SnNi2Au (Fm-3m, #225) by SevenNet-l3i5 (machine-learned potential) -> conventional cell volume (Z = 4) 237.8 Å³
C2H6Br5SeTa (Cmc21, #36) by r2SCAN+D3(BJ) -> volume of the conventional unit cell 1189 Å³, number of formula units Z 4
In2PAs (P-4m2, #115) by GFN1-xTB (tight binding) -> volume of the conventional unit cell 109.0 Å³, number of formula units Z 1
SnHfSr3O7 (I4mm, #107) by MACE-MPA-0+D3(BJ) (machine-learned potential) -> unit-cell volume 348.9 Å³, number of formula units Z 2
BiSe3 (P4/mmm) by PBEsol -> unit cell volume 100.7 Å³, number of atoms in the cell 4, volume per atom 25.19 Å³
SbSiTe3 (R-3, #148) by r2SCAN -> unit cell volume (hexagonal axes, 30 atoms) 1025 Å³
RhLaMgSi2 (F222, #22) by HSE03 -> cell volume V (20 atoms) 373.7 Å³
pyrochlore Zr2Lu2O7 (Fd-3m, #227) by r2SCAN -> unit cell volume 1124 Å³, number of atoms in the cell 88, volume per atom 12.77 Å³
ZnBe3At8 (C2, #5) by r2SCAN+D3(BJ) -> volume of the conventional unit cell (24 atoms) 920.9 Å³
BeK2Rb2P2 (R-3m, #166) by LDA -> cell volume V (hexagonal axes) 661.6 Å³, number of atoms in the cell 21
Al9NbTaTi (Fmm2, #42) by r2SCAN+SOC -> volume of the unit cell (Z = 4) 752.9 Å³, volume per atom 15.69 Å³
GaBN2 (R3m) by HSE06 -> unit cell volume (hexagonal axes, Z = 3) 102.5 Å³, volume per atom 8.541 Å³
InKGe (P-6m2, #187) by r2SCAN -> unit-cell volume (Z = 1) 97.78 Å³
AlIn2Y3 (P4/mmm, #123) by AM05 -> volume of the conventional unit cell 147.3 Å³, number of atoms in the cell 6
HfSi5N8 (R-3m, #166) by GFN1-xTB (tight binding) -> volume of the unit cell (hexagonal axes, 42 atoms) 395.4 Å³
B1 ZrN by revPBE -> unit cell volume 98.16 Å³, number of atoms in the cell 8